Computed values

1. monoclinic ErMoO4Cl (C2/m, No. 12): r2SCAN elastic constant (C46) 6.0 GPa
2. Y2AuZn7 (P-4m2): r2SCAN elastic constant (C11) 102 GPa, elastic constant (C12) 77.6 GPa, elastic constant (C13) 85.2 GPa, elastic constant (C33) 112 GPa, elastic constant (C44) 38.8 GPa, elastic constant (C66) 37.2 GPa
3. monoclinic C4H10N4Si (P21, No. 4): r²SCAN+rVV10 elastic constant (C11) 13.1 GPa, elastic constant (C12) 2.6 GPa, elastic constant (C13) 10.6 GPa, elastic constant (C22) 22.1 GPa, elastic constant (C23) 2.8 GPa, elastic constant (C33) 16.2 GPa
4. monoclinic TiZn2Al5 (C2/m, No. 12): r2SCAN elastic constant (C44) 65.7 GPa, elastic constant (C55) 52.0 GPa, elastic constant (C66) 40.2 GPa, elastic constant (C15) -32.1 GPa, elastic constant (C25) -17.8 GPa, elastic constant (C35) -23.7 GPa
5. Y3RuAg (C2/m): r2SCAN elastic constant (C44) 15.5 GPa, elastic constant (C55) 8.8 GPa, elastic constant (C66) 13.0 GPa, elastic constant (C15) -3.7 GPa, elastic constant (C25) -0.3 GPa, elastic constant (C35) -0.9 GPa
6. trigonal La3Cu2Au (P-3m1, No. 164): r2SCAN elastic constant (C11) 89.7 GPa, elastic constant (C12) 48.5 GPa, elastic constant (C13) 48.4 GPa, elastic constant (C33) 79.0 GPa, elastic constant (C44) 21.4 GPa, elastic constant (C14) 0.1 GPa
7. tetragonal BaPdAgGe2 (I-4m2, No. 119): r2SCAN elastic constant (C11) 125 GPa, elastic constant (C12) 38.2 GPa, elastic constant (C13) 59.6 GPa, elastic constant (C33) 95.2 GPa, elastic constant (C44) 37.8 GPa, elastic constant (C66) 25.7 GPa
8. Na4NpO5 (I4/m): r2SCAN elastic constant (C11) 73.2 GPa, elastic constant (C12) 31.0 GPa, elastic constant (C13) 40.9 GPa, elastic constant (C33) 183 GPa, elastic constant (C44) 46.1 GPa, elastic constant (C66) 49.9 GPa
9. triclinic Nd2Mo4O15 (P-1, No. 2): r2SCAN elastic constant (C11) 77.8 GPa, elastic constant (C12) 29.4 GPa, elastic constant (C13) 42.4 GPa, elastic constant (C22) 111 GPa, elastic constant (C23) 46.0 GPa, elastic constant (C33) 116 GPa
10. monoclinic Ba2ZnSbN (P21/m, No. 11): r²SCAN+rVV10 elastic constant (C44) 29.6 GPa, elastic constant (C55) 21.8 GPa, elastic constant (C66) 22.3 GPa, elastic constant (C15) 3.8 GPa, elastic constant (C25) 0.6 GPa, elastic constant (C35) 6.0 GPa
11. orthorhombic Sr3CaSb2 (Immm, No. 71): r²SCAN+rVV10 elastic constant (C11) 56.7 GPa, elastic constant (C12) 14.5 GPa, elastic constant (C13) 14.4 GPa, elastic constant (C22) 59.9 GPa, elastic constant (C23) 18.2 GPa, elastic constant (C33) 85.7 GPa
12. triclinic Ag2PdAlF6 (P-1, No. 2): r2SCAN elastic constant (C24) -9.0 GPa, elastic constant (C25) -15.8 GPa, elastic constant (C26) 3.8 GPa, elastic constant (C34) -2.8 GPa, elastic constant (C35) 6.3 GPa, elastic constant (C36) 3.1 GPa
13. cubic Dy3Ni6Si2 (Im-3m, No. 229): r2SCAN elastic constant (C11) 208 GPa, elastic constant (C12) 91.6 GPa, elastic constant (C44) 88.4 GPa
14. orthorhombic Cr2CoNi6 (Fmmm, No. 69): r2SCAN elastic constant (C11) 229 GPa, elastic constant (C12) 151 GPa, elastic constant (C13) 147 GPa, elastic constant (C22) 234 GPa, elastic constant (C23) 134 GPa, elastic constant (C33) 280 GPa
15. tetragonal MgMn4Rh5 (P4/mmm, No. 123): r2SCAN elastic constant (C11) 260 GPa, elastic constant (C12) 135 GPa, elastic constant (C13) 118 GPa, elastic constant (C33) 248 GPa, elastic constant (C44) 99.1 GPa, elastic constant (C66) 98.7 GPa
16. monoclinic Mg2Ni3O8 (C2/m, No. 12): r²SCAN+U elastic constant (C11) 271 GPa, elastic constant (C12) 88.1 GPa, elastic constant (C13) 124 GPa, elastic constant (C22) 323 GPa, elastic constant (C23) 103 GPa, elastic constant (C33) 260 GPa